Calculated properties

Compound  Symmetry  Case  Method  Result
Ga4CN2O  I-42m  lattice parameters set to Al4CN2O values  r²SCAN+D4  lowest optical-branch frequency at the BZ center (negative for an imaginary mode) 175.6 1/cm; average electronic part of the relative permittivity 5.442; n∞ (orientational average) 2.333; birefringence Δn (ne − no) -0.001
fluorite-type FeSi2  -  biaxial ε∥ = +0.5%, (111) plane  MACE-MPA-0 (machine-learned potential)  lowest optical-branch frequency at the BZ center (negative for an imaginary mode) 259.9 1/cm
SnMnMg  P4/nmm  -  PET-OMat-S (machine-learned potential)  lowest optical-branch frequency at the BZ center (negative for an imaginary mode) 78.15 1/cm
ordered AlP0.5Sb0.5  R3m  pressure: 4 GPa  PBEsol  lowest optical-branch frequency at the BZ center (negative for an imaginary mode) 59.38 1/cm; 300 K lattice thermal conductivity (LTC) transverse to the c axis 27.47 W/m·K
ScSeF  C2/m  -  MACE-MPA-0+D3(BJ) (machine-learned potential)  lowest optical-branch frequency at the BZ center (negative for an imaginary mode) 86.94 1/cm
Al3PdSr  I4mm  sheared by +3.38% between the [001] and [110] axes  HISS  lowest optical-branch frequency at the BZ center (negative for an imaginary mode) 106.4 1/cm
SnTl2STe2  P3m1  -  HSE06  lowest optical-branch frequency at the BZ center (negative for an imaginary mode) 24.84 1/cm
CdAg2GeTe2Se2  C2  biaxial ε∥ = +1.5%, (100) plane  PBEsol  lowest optical-branch frequency at the BZ center (negative for an imaginary mode) 27.61 1/cm